{"formula": "trigonal Zr2Ni4ZnAl", "sg": "P-3m1", "xc": "DFT-r2SCAN", "remark": "metallic, and in good metals electrons carry most of the heat", "electronic thermal conductivity by Wiedemann Franz at 300 K [W/(m K)]": 29, "bulk over shear modulus": 2.67, "longitudinal sound speed [km/s]": 5.69, "transverse sound speed [km/s]": 2.85, "mean sound speed [km/s]": 3.19, "Debye temperature [K]": 391, "minimum lattice thermal conductivity [W/(m K)]": 1.1}
{"formula": "CsNa3Li12Ge4O16", "sg": "I4/m", "xc": "DFT-r2SCAN", "shear modulus [GPa]": 36.9, "Young's modulus [GPa]": 94.5, "Poisson ratio": 0.28, "density [g/cm³]": 3.44, "hydrostatic bulk modulus [GPa]": 71.3, "universal anisotropy index": 0.18}
{"formula": "orthorhombic Hf2AlSiGe", "sg": "Imm2", "xc": "DFT-r2SCAN", "lowest optical phonon at the zone centre (negative if imaginary) [cm⁻¹]": 76.34}
{"formula": "tetragonal Sc4Co3Zn", "sg": "P4/mmm", "xc": "DFT-r2SCAN", "mean Bader basin volume (Sc) [Å³]": 11.2, "mean Bader basin volume (Co) [Å³]": 21.5, "mean Bader basin volume (Zn) [Å³]": 22.0}
{"formula": "trigonal MgZn3Se2Te2", "sg": "P3m1", "xc": "r2SCAN+D3(BJ)", "remark": "without LO-TO splitting", "highest zone-center phonon frequency [cm⁻¹]": 313}
{"formula": "trigonal Ag2FeInO4", "sg": "P-3m1", "xc": "r2SCAN+U", "rms displacement at 298 K (Ag, c) [Å]": 0.073, "rms displacement at 298 K (Ag, perpendicular to c) [Å]": 0.123, "rms displacement at 298 K (Fe, c) [Å]": 0.087, "rms displacement at 298 K (Fe, perpendicular to c) [Å]": 0.075, "rms displacement at 298 K (In, c) [Å]": 0.087, "rms displacement at 298 K (In, perpendicular to c) [Å]": 0.066}
{"formula": "KNa2NiO2", "sg": "I4/mmm", "xc": "DFT-PBEsol", "remark": "doubtful: the average over energy may be far from the value at the Fermi level itself, and can even change the other way", "density of states within about 0.4 eV of the Fermi level [states/eV per atom]": 0.453}
{"formula": "rhombohedral Bi4Te3S3", "sg": "R3m", "xc": "r2SCAN + spin-orbit coupling", "remark": "The undoped crystal's own electrons and holes change the coefficient by 10 μV/K or more up to 10¹⁹ per cm³ at 300 K, up to 10²⁰ at 600 K and up to 10²⁰ at 900 K, and the second set's often at heavier doping and lower temperature too. Those values, of which some even have their sign reversed, hang on the gap, and on giving electrons and holes the same relaxation time. r2SCAN usually makes a gap too narrow. HSE06 gives these bands a gap of 0.03 eV", "undoped Seebeck coefficient (300 K) [μV/K]": 14}